r²SCAN predicts that AsO5Te in No. 15 has an interband ε2 (0.5 eV) of 15, an interband ε2 (0.75 eV) of 7.8, an interband ε2 (1 eV) of 2.3, an interband ε2 (1.25 eV) of 1.1, an interband ε2 (1.5 eV) of 0.69 and an interband ε2 (2 eV) of 0.52.
r²SCAN predicts that Mg2PtIn intermetallic in No. 123 has an interband ε2 (3 eV) of 11 and an interband ε2 (5 eV) of 3.7.
r²SCAN gives ordered CrMnFeGe0.5Si0.5 in No. 115 an interband ε2 (0.5 eV) of 30, an interband ε2 (0.75 eV) of 23, an interband ε2 (1 eV) of 27, an interband ε2 (1.25 eV) of 30, an interband ε2 (1.5 eV) of 37 and an interband ε2 (2 eV) of 29.
r²SCAN predicts that CaNiCuAl intermetallic in No. 160 has an interband ε2 (3 eV) of 6.0 and an interband ε2 (5 eV) of 4.7.
r²SCAN gives Ca2RhPt3Sn4 in P-4m2 an interband ε2 (0.5 eV) of 57, an interband ε2 (0.75 eV) of 46, an interband ε2 (1 eV) of 41, an interband ε2 (1.25 eV) of 32, an interband ε2 (1.5 eV) of 24 and an interband ε2 (2 eV) of 14.
r²SCAN gives TbAl in Pbcm an interband ε2 (3 eV) of 13 and an interband ε2 (5 eV) of 8.0.
r²SCAN predicts that HfCrMn intermetallic in No. 74 has an interband ε2 (0.5 eV) of 33, an interband ε2 (0.75 eV) of 38, an interband ε2 (1 eV) of 46, an interband ε2 (1.25 eV) of 38, an interband ε2 (1.5 eV) of 30 and an interband ε2 (2 eV) of 22.
r²SCAN+rVV10 predicts that GeLa4S2Te in No. 10 has an interband ε2 (3 eV) of 5.8 and an interband ε2 (5 eV) of 7.7.
r²SCAN predicts that Sc3Au2Hg3 intermetallic in No. 189 has an interband ε2 (3 eV) of 14 and an interband ε2 (5 eV) of 5.3.
r²SCAN predicts that the tantalum aluminum germanide Ta5AlGe2 in No. 140 has an interband ε2 (0.5 eV) of 73, an interband ε2 (0.75 eV) of 53, an interband ε2 (1 eV) of 38, an interband ε2 (1.25 eV) of 31, an interband ε2 (1.5 eV) of 26 and an interband ε2 (2 eV) of 20.
r²SCAN gives alpha-ThSi2-type LaSi2 in I41/amd an interband ε2 (0.5 eV) of 67, an interband ε2 (0.75 eV) of 33, an interband ε2 (1 eV) of 26, an interband ε2 (1.25 eV) of 24, an interband ε2 (1.5 eV) of 21 and an interband ε2 (2 eV) of 17.
r²SCAN predicts that Ag4Au3Zn intermetallic in No. 12 has an interband ε2 (3 eV) of 4.1 and an interband ε2 (5 eV) of 4.3.
r²SCAN gives VMn2Co5 intermetallic in No. 139 an interband ε2 (0.5 eV) of 67, an interband ε2 (0.75 eV) of 26, an interband ε2 (1 eV) of 27, an interband ε2 (1.25 eV) of 38, an interband ε2 (1.5 eV) of 42 and an interband ε2 (2 eV) of 35.
r²SCAN predicts that the palladium ruthenium telluride PdRuTe4 in No. 14 has an interband ε2 (0.5 eV) of 36, an interband ε2 (0.75 eV) of 16, an interband ε2 (1 eV) of 11, an interband ε2 (1.25 eV) of 20, an interband ε2 (1.5 eV) of 26 and an interband ε2 (2 eV) of 18.
r²SCAN gives Mg2Rh4Zn3 intermetallic in No. 12 an interband ε2 (3 eV) of 10 and an interband ε2 (5 eV) of 6.0.
r²SCAN gives CaCu8Sn3 intermetallic in No. 156 an interband ε2 (0.5 eV) of 113, an interband ε2 (0.75 eV) of 73, an interband ε2 (1 eV) of 69, an interband ε2 (1.25 eV) of 57, an interband ε2 (1.5 eV) of 41 and an interband ε2 (2 eV) of 23.
r²SCAN gives Sc4RuCu in P4/mmm an interband ε2 (3 eV) of 10 and an interband ε2 (5 eV) of 7.9.
r²SCAN gives the strontium iridium boride SrIr4B4 in No. 86 an interband ε2 (0.5 eV) of 15, an interband ε2 (0.75 eV) of 11, an interband ε2 (1 eV) of 21, an interband ε2 (1.25 eV) of 21, an interband ε2 (1.5 eV) of 18 and an interband ε2 (2 eV) of 17.
r²SCAN gives As2BaOSc2 in No. 123 an interband ε2 (0.5 eV) of 1.8, an interband ε2 (0.75 eV) of 2.9, an interband ε2 (1 eV) of 3.7, an interband ε2 (1.25 eV) of 4.0, an interband ε2 (1.5 eV) of 5.2 and an interband ε2 (2 eV) of 5.2.
r²SCAN gives the titanium molybdenum germanide Ti2MoGe in No. 123 an interband ε2 (3 eV) of 24 and an interband ε2 (5 eV) of 14.
r²SCAN gives HfIr4Sn6 intermetallic in No. 121 an interband ε2 (3 eV) of 18 and an interband ε2 (5 eV) of 13.
r²SCAN gives SrCu2GaAl in P4/nmm an interband ε2 (0.5 eV) of 74, an interband ε2 (0.75 eV) of 51, an interband ε2 (1 eV) of 31, an interband ε2 (1.25 eV) of 27, an interband ε2 (1.5 eV) of 23 and an interband ε2 (2 eV) of 11.
r²SCAN gives PdAg2Au3 intermetallic in No. 11 an interband ε2 (3 eV) of 8.1 and an interband ε2 (5 eV) of 4.6.
r²SCAN predicts that ZrV4Mn5 intermetallic in No. 123 has an interband ε2 (0.5 eV) of 48, an interband ε2 (0.75 eV) of 34, an interband ε2 (1 eV) of 30, an interband ε2 (1.25 eV) of 26, an interband ε2 (1.5 eV) of 22 and an interband ε2 (2 eV) of 18.
r²SCAN gives La2RhIn6Sn2 intermetallic in No. 123 an interband ε2 (0.5 eV) of 90, an interband ε2 (0.75 eV) of 53, an interband ε2 (1 eV) of 44, an interband ε2 (1.25 eV) of 36, an interband ε2 (1.5 eV) of 29 and an interband ε2 (2 eV) of 21.
r²SCAN predicts that ZrIr3Al2 in P4/mmm has an interband ε2 (0.5 eV) of 25, an interband ε2 (0.75 eV) of 12, an interband ε2 (1 eV) of 6.6, an interband ε2 (1.25 eV) of 5.3, an interband ε2 (1.5 eV) of 7.1 and an interband ε2 (2 eV) of 14.
r²SCAN predicts that the nickel rhodium boride Ni2RhB in No. 63 has an interband ε2 (3 eV) of 11 and an interband ε2 (5 eV) of 6.7.
r²SCAN predicts that Hf2TaNbGe2 in Immm has an interband ε2 (0.5 eV) of 34, an interband ε2 (0.75 eV) of 32, an interband ε2 (1 eV) of 31, an interband ε2 (1.25 eV) of 30, an interband ε2 (1.5 eV) of 25 and an interband ε2 (2 eV) of 21.
r²SCAN gives ZrPt2Au intermetallic in No. 119 an interband ε2 (3 eV) of 23 and an interband ε2 (5 eV) of 11.
r²SCAN predicts that Ti8NiPd3 intermetallic in No. 123 has an interband ε2 (3 eV) of 12 and an interband ε2 (5 eV) of 11.
r²SCAN predicts that Ir2LaMg3PdY2 in No. 38 has an interband ε2 (0.5 eV) of 73, an interband ε2 (0.75 eV) of 56, an interband ε2 (1 eV) of 41, an interband ε2 (1.25 eV) of 31, an interband ε2 (1.5 eV) of 25 and an interband ε2 (2 eV) of 18.
r²SCAN predicts that TiRh2Zn in P4/mmm has an interband ε2 (0.5 eV) of 23, an interband ε2 (0.75 eV) of 37, an interband ε2 (1 eV) of 38, an interband ε2 (1.25 eV) of 33, an interband ε2 (1.5 eV) of 29 and an interband ε2 (2 eV) of 28.